Calculated properties

At the DFT (r2SCAN) level, Ni2CrSe4 (space group C2/m, monoclinic) shows a unit cell volume of 252.1 Å³ and a number of formula units Z of 2.
At the DFT (PBEsol) level, Li5Ag3 (space group Cmmm) shows a volume of the conventional unit cell of 248.2 Å³ and a number of atoms in the cell of 16.
According to DFT (PBEsol), LuAuSnS3 (space group Cmcm, orthorhombic) has a unit cell volume of 546.1 Å³ and a number of atoms in the cell of 24.
At the DFT (PBEsol) level, Mo2Si3 (space group I4/mmm) shows a cell volume V of 135.0 Å³ and a number of atoms in the cell of 10.